At the r2SCAN level, Ti4ZnInC2 (space group P-6m2, hexagonal) shows a magnitude of the In quadrupole coupling constant of 433 MHz, a frequency of the uppermost In NQR line of 72.2 MHz, an EFG V_zz (C) of 0.22 ×10²¹ V/m² and a C quadrupolar asymmetry parameter η_Q of 0.00. At the r2SCAN level, Y2ScRu (space group Imm2, orthorhombic) shows a magnitude of the Ru quadrupole coupling constant of 96.1 MHz and a frequency of the uppermost Ru NQR line of 25.9 MHz. According to r2SCAN, PdAuZn4 (space group C2/m, monoclinic) has a magnitude of the Zn quadrupole coupling constant of 14.0 MHz and a frequency of the uppermost Zn NQR line of 4.13 MHz. According to r²SCAN+rVV10, Rb5SbS4Br2 (space group Amm2, orthorhombic) has a magnitude of the Br quadrupole coupling constant of 34.3 MHz and a frequency of the uppermost Br NQR line of 17.2 MHz. According to r2SCAN, RbPuSbO6 (space group Imma, orthorhombic) has a magnitude of the Sb quadrupole coupling constant of 68.2 MHz and a frequency of the uppermost Sb NQR line of 20.3 MHz. At the r²SCAN+U level, Ba2VO(PO4)2 (space group C2/c) shows a magnitude of the V quadrupole coupling constant of 9.33 MHz, a frequency of the uppermost V NQR line of 1.98 MHz, an EFG V_zz (P) of -2.11 ×10²¹ V/m² and a P quadrupolar asymmetry parameter η_Q of 0.89. According to r2SCAN, Co6Sn4B (space group P63/mmc, hexagonal) has a magnitude of the B quadrupole coupling constant of 0.228 MHz and a frequency of the uppermost B NQR line of 0.114 MHz. According to r2SCAN, La2Pd6BAs (space group R-3m, rhombohedral) has a magnitude of the B quadrupole coupling constant of 0.050 MHz, a frequency of the uppermost B NQR line of 0.025 MHz, an EFG V_zz (As) of 1.75 ×10²¹ V/m², an As quadrupolar asymmetry parameter η_Q of 0.00, a magnitude of the As quadrupole coupling constant of 13.1 MHz and a frequency of the uppermost As NQR line of 6.57 MHz. According to r²SCAN+rVV10, KCuBr2 (space group Cmcm, orthorhombic) has a magnitude of the Cu quadrupole coupling constant of 8.80 MHz and a frequency of the uppermost Cu NQR line of 4.75 MHz. At the r2SCAN level, CaLa2Pt2 (space group P4/mbm, tetragonal) shows a magnitude of the La quadrupole coupling constant of 32.3 MHz and a frequency of the uppermost La NQR line of 6.45 MHz. According to r2SCAN, K2TiH2F8 (space group P21/c, monoclinic) has a magnitude of the Ti quadrupole coupling constant of 27.3 MHz, a frequency of the uppermost Ti NQR line of 5.84 MHz, an EFG V_zz (H) of 3.04 ×10²¹ V/m², a H quadrupolar asymmetry parameter η_Q of 0.01, a magnitude of the H quadrupole coupling constant of 0.210 MHz and a frequency of the uppermost H NQR line of 0.158 MHz. At the r²SCAN+rVV10 level, NaSrInI4 (space group Imma, orthorhombic) shows a magnitude of the Sr quadrupole coupling constant of 30.2 MHz, a frequency of the uppermost Sr NQR line of 4.90 MHz, an EFG V_zz (In) of 4.63 ×10²¹ V/m², an In quadrupolar asymmetry parameter η_Q of 0.30, a magnitude of the In quadrupole coupling constant of 86.5 MHz and a frequency of the uppermost In NQR line of 14.3 MHz. According to r²SCAN+U, Rb2PuI2Br4 (space group C2/m, monoclinic) has a magnitude of the I quadrupole coupling constant of 314 MHz, a frequency of the uppermost I NQR line of 94.1 MHz, an EFG V_zz (Br) of 9.44 ×10²¹ V/m², a Br quadrupolar asymmetry parameter η_Q of 0.17, a magnitude of the Br quadrupole coupling constant of 70.5 MHz and a frequency of the uppermost Br NQR line of 35.4 MHz. According to r²SCAN+U+rVV10, K2LiCu2Cl6 (space group C2/m, monoclinic) has a magnitude of the Li quadrupole coupling constant of 0.069 MHz, a frequency of the uppermost Li NQR line of 0.035 MHz, an EFG V_zz (Cu) of -3.70 ×10²¹ V/m², a Cu quadrupolar asymmetry parameter η_Q of 0.55, a magnitude of the Cu quadrupole coupling constant of 19.7 MHz and a frequency of the uppermost Cu NQR line of 10.3 MHz. According to r2SCAN, ZrPdAu2 (space group Pmmn) has a magnitude of the Pd quadrupole coupling constant of 120 MHz and a frequency of the uppermost Pd NQR line of 32.3 MHz. According to r2SCAN, Ti5CrSb2 (space group I4/mcm, tetragonal) has a magnitude of the Sb quadrupole coupling constant of 169 MHz and a frequency of the uppermost Sb NQR line of 44.9 MHz.